DFT results

According to DFT-r2SCAN, YMgPd2 [Fm-3m] has a volume-specific absorption cross-section σ_abs/V of a small sphere in H₂O (400–700 nm) of 39 μm²/μm³ and a volume-specific absorption cross-section σ_abs/V of a small sphere in H₂O (700–1350 nm) of 2.3 μm²/μm³.
According to DFT-r2SCAN, La3Au2N [C2/c, #15] has a volume-specific absorption cross-section σ_abs/V of a small sphere in H₂O (400–700 nm) of 22 μm²/μm³ and a volume-specific absorption cross-section σ_abs/V of a small sphere in H₂O (700–1350 nm) of 9.0 μm²/μm³.
According to r2SCAN+U+rVV10, Rb2CrCl4 [I4/mmm] has a volume-specific absorption cross-section σ_abs/V of a small sphere in H₂O (400–700 nm) of 0.45 μm²/μm³ and a volume-specific absorption cross-section σ_abs/V of a small sphere in H₂O (700–1350 nm) of 9.7 μm²/μm³.
According to DFT-r2SCAN, LaPt4In [Cmmm, #65] has a volume-specific absorption cross-section σ_abs/V of a small sphere in H₂O (400–700 nm) of 17 μm²/μm³ and a volume-specific absorption cross-section σ_abs/V of a small sphere in H₂O (700–1350 nm) of 5.1 μm²/μm³.